crystal  symmetry  functional  result
CaZrAs2  R-3m, #166  r2SCAN  nearest neighbours (Zr–As) 2.76 Å; nearest neighbours (Ca–As) 2.95 Å
Sr2ZrWO6  P-1, #2  r²SCAN+U  nearest neighbours (W–O) 2.01 Å; nearest neighbours (Zr–O) 2.08 Å; nearest neighbours (Sr–O) 2.55 Å
TlAg2ICl2  P21/m  r²SCAN+rVV10  nearest neighbours (Ag–Cl) 2.59 Å; nearest neighbours (Ag–I) 2.86 Å; nearest neighbours (Tl–Cl) 2.99 Å
AgPdIrO4  Imma, #74  r2SCAN  nearest neighbours (Ir–O) 1.96 Å; nearest neighbours (Pd–O) 2.04 Å; nearest neighbours (Ag–O) 2.26 Å
Zr3Ni4Sb4  I-42m  r2SCAN  nearest neighbours (Zr–Ni) 2.57 Å; nearest neighbours (Ni–Sb) 2.59 Å
CoCl3F4  P-1  r²SCAN+U+rVV10  nearest neighbours (Co–F) 1.79 Å; nearest neighbours (Cl–Cl) 1.97 Å
Rb4YI7  C2/m, #12  r²SCAN+rVV10  nearest neighbours (Y–I) 2.99 Å; nearest neighbours (Rb–I) 3.50 Å
ZnCoF6  R-3  r²SCAN+U  nearest neighbours (Co–F) 1.79 Å; nearest neighbours (Zn–F) 2.01 Å
ZrTiSbAs  P-3m1, #164  r2SCAN  nearest neighbours (Ti–As) 2.57 Å; nearest neighbours (Zr–As) 2.67 Å; nearest neighbours (Ti–Sb) 2.83 Å
CeAm2O6  P-3m1, #164  r2SCAN  nearest neighbours (Am–O) 2.32 Å; nearest neighbours (Ce–O) 2.34 Å
Cs2SnSb2  Ibam, #72  r²SCAN+rVV10  nearest neighbours (Sn–Sb) 2.84 Å; nearest neighbours (Cs–Sn) 3.92 Å
C15H9F5N2O  P-1, #2  r²SCAN+rVV10  nearest neighbours (C–H) 1.08 Å; nearest neighbours (C–N) 1.29 Å; nearest neighbours (C–F) 1.33 Å; nearest neighbours (C–O) 1.35 Å; nearest neighbours (C–C) 1.37 Å